PrRu₂Zn₂B (P4/mmm)
functional: PBE
unit cell volume (Z = 1): 98.22 Å³

YbTiWO6 (P4mm)
functional: PBEsol
cell volume: 113.6 Å³
number of atoms in the cell: 9
volume per atom: 12.62 Å³

diamond (carbon)
functional: PET-OMat-S (machine-learned potential)
unit-cell volume: 45.64 Å³
number of atoms in the cell: 8

Mn₂Ir (Cmcm)
functional: r2SCAN
unit cell volume: 165.8 Å³
number of formula units Z: 4
volume per atom: 13.82 Å³